Simulation summary

| Compound | Space group | Case | Theory | Remark | Result |
|---|---|---|---|---|---|
| Mg₅PtAu₂ | Pbam, #55 | - | r²SCAN | - | states at Fermi level with spin-orbit coupling 0.33 per eV per atom |
| CdHg2S3 | Cc | - | PBEsol+D3(BJ) | - | formation energy -0.44 eV/atom |
| ferroelectric orthorhombic HfO₂ | - | Ni_Hf | r²SCAN with HSE06 band edges | further charges may be stable | unpaired electrons (charge +2) 0.00; unpaired electrons (charge +1) 1; unpaired electrons (charge 0) 0.00; unpaired electrons (charge -1) 1; unpaired electrons (charge -2) 2 |
| BaLaFe₂O₅ | P4/mmm, #123 | - | SevenNet-0 (machine-learned potential) | - | lowest optical phonon at the zone centre (negative if imaginary) -108.8 cm⁻¹ |
| Fe₂NiPt₄Cu | P4mm, #99 | - | r²SCAN | - | magnetisation 0.93 T; spin polarisation at Fermi level -52 % |
| C₂₄H₁₂F₈I₂N₆O₂ | P1̄, #2 | - | r²SCAN+rVV10 | - | mean Bader charge (C) 0.37 e; mean Bader charge (H) 0.19 e; mean Bader charge (O) -0.77 e; mean Bader charge (N) -0.82 e; mean Bader charge (I) 0.32 e; mean Bader charge (F) -0.68 e |
| LiTaO₃ | P1̄, #2 | - | r²SCAN | - | strongest infrared line 341 cm-1; strongest infrared line's intensity 1207 km/mol; total infrared intensity 4709 km/mol; highest polar longitudinal frequency 809 cm-1 |
| Nb2Sn3S3Se7 | P3m1 | - | rev-vdW-DF2 | - | volume 23.5 Å³/atom |
| CoRh6Ir | P4/mmm | - | r²SCAN | - | nearest neighbours (Rh–Rh) 2.66 Å; nearest neighbours (Co–Rh) 2.67 Å; nearest neighbours (Rh–Ir) 2.68 Å |
| Rb₃U₂O₅F₂ | Cmcm, #63 | - | r²SCAN+U shifted to the HSE06 gap | - | refractive index at 589 nm (along a) 1.90; refractive index at 589 nm (along b) 1.81; refractive index at 589 nm (along c) 1.91 |
| Sr₆MgIn | I4/mmm, #139 | - | r²SCAN | - | quadrupole coupling size (In) 42.4 MHz; highest NQR line (In) 7.07 MHz |
| Mg₃Sb₂ (101̄1) on a SnSe (100) [Pnma] substrate | - | - | r²SCAN+rVV10 | - | work of separation 0.504 J/m²; shortest distance across 2.64 Å; interface dipole -0.0607 eV |
| Co₂CuGe₂ | P6̄m2, #187 | - | r²SCAN | - | net magnetic moment 0.00 μB/atom |
| Ca₂HgNP | P4/mmm, #123 | - | HSE | - | lowest optical phonon at the zone centre (negative if imaginary) -32.80 cm⁻¹ |
| CsCl-type CoSi | Pm-3m | at 600 K | r²SCAN | These force constants put the top of the spectrum at 397 cm⁻¹, where frozen waves give 421, so the fit is doubtful | cubic forces at classical thermal displacements percent of harmonic 28; four phonon percent of heat carrying phonons scattering 13; tunnelling percent of conductivity 3 |
| ZrTaNbIr | F-43m | - | r²SCAN | - | permittivity at 633 nm (ε1) -0.69; permittivity at 633 nm (ε2) 24 |
| Cu₂IrGa | P4/mmm, #123 | - | r²SCAN | - | elastic constant (C11) 282 GPa; elastic constant (C12) 188 GPa; elastic constant (C13) 151 GPa; elastic constant (C33) 274 GPa; elastic constant (C44) 105 GPa; elastic constant (C66) 111 GPa |
| Cu₂ZnO₃ | Pmmn, #59 | - | r²SCAN | - | energy above hull 65 meV/atom; cohesive energy 3.96 eV/atom; density 6.50 g/cm³ |
| CsIrS2 | R-3m | - | PBEsol on HSE06 bands + spin-orbit coupling | - | electron mobility at 300 K (mean over directions) 97.58 cm²/(V s); electron mobility at 300 K (in the basal plane) 119.1 cm²/(V s); electron mobility at 300 K (along c) 54.60 cm²/(V s); hole mobility at 300 K (mean over directions) 16.41 cm²/(V s); hole mobility at 300 K (in the basal plane) 21.86 cm²/(V s); hole mobility at 300 K (along c) 5.493 cm²/(V s) |
| amorphous Te₀.₆₄Ge₀.₂₈Sn₀.₀₈ | - | - | r²SCAN+rVV10 | a learned potential made the glass | harmonic heat capacity (100 K) 0.181 J/(g K); harmonic heat capacity (150 K) 0.202 J/(g K); harmonic heat capacity (200 K) 0.211 J/(g K); harmonic heat capacity (250 K) 0.215 J/(g K); harmonic heat capacity (300 K) 0.218 J/(g K); harmonic heat capacity (400 K) 0.220 J/(g K) |
| Zr₃Ga₇ | C2/m, #12 | - | r²SCAN | - | plasma frequency 4.18 eV; rms Fermi velocity 5.43 ×10⁵ m/s; resistivity times mean free path 16.9 ×10⁻¹⁶ Ω m²; lowest plasma frequency 3.91 eV; highest plasma frequency 4.37 eV; resistivity times mean free path along best axis 15.7 ×10⁻¹⁶ Ω m² |
| La₂ZrS₅ | Pnma, #62 | - | HSE | - | calculated band gap 1.87 eV |
| Co₅Ni₂Al₇ | P1̄, #2 | Al_Co[0] (site 1 of 3), 28-atom cell, from the pure elements | HSE | doubtful: it includes the strain energy of another functional's geometry | formation energy 1.27 eV |
| UCd | P4/mmm, #123 | - | PET-OMat-S (machine-learned potential) | - | volume 22.1 Å³/atom |
| SrBi₃Fe₃TiO₁₂ | R3, #146 | - | r²SCAN+U | - | mean Bader basin volume (Sr) 15.8 Å³; mean Bader basin volume (Bi) 17.6 Å³; mean Bader basin volume (Fe) 7.6 Å³; mean Bader basin volume (Ti) 7.0 Å³; mean Bader basin volume (O) 12.5 Å³ |
| FrPdF₃ | Pm3̄m, #221 | - | HSE | - | calculated least direct gap 3.98 eV |
| Ba4Te2SeS | P2/m | holes | r²SCAN + spin-orbit coupling | - | highest power factor over relaxation time (with a coefficient of at least 100 microvolt per K, 300 K) 3.7 ×10¹⁰ W/(m K² s); highest power factor over relaxation time (with a coefficient of at least 100 microvolt per K, 600 K) 17 ×10¹⁰ W/(m K² s) |
| AgBiMo₂O₈ | I4̄, #82 | - | r²SCAN | - | elastic constant (C16) 12.8 GPa |
| Na₂MgSnSe₄ | I4̄, #82 | at 1 GPa | GGA-PBEsol | - | lowest optical phonon at the zone centre (negative if imaginary) 50.63 cm⁻¹; mean electronic relative permittivity 5.534; long-wavelength refractive index (mean over directions) 2.352; birefringence (extraordinary less ordinary index) -0.037 |
| RuI₂Cl | Amm2, #38 | - | r²SCAN+rVV10 | - | permittivity at 633 nm (ε1) 6.7; permittivity at 633 nm (ε2) 5.4 |
| Mg₄P₆N₁₂Se | I4̄3m, #217 | at 300 K | r²SCAN | - | isotopically pure lattice thermal conductivity 32 W/(m K); isochoric heat capacity 1.94 MJ/(m³ K); heat capacity weighted anharmonic linewidth percent of frequency 0.57; cubic forces at classical thermal displacements percent of harmonic 12 |
| C14 YOs₂(101̄1) slab | P6₃/mmc, #194 | Os termination above YOs | r²SCAN | - | work function 3.52 eV |